Computed values

HSE12s run on AlZr₃C in Cmcm, substitutional Hf impurity at the Zr site (15-fold site), 1 in 18 finished: density of states within about 0.4 eV of the Fermi level = 0.516 states/eV per atom